{"formula": "ordered Sr0.5Ca0.5Al0.5Ga0.5", "sg": "F-43m, no. 216", "xc": "SevenNet-0 (machine-learned potential)", "volume [Å³/atom]": 28}
{"formula": "MnRhPtGa", "sg": "I-4m2", "xc": "r²SCAN", "volume [Å³/atom]": 14}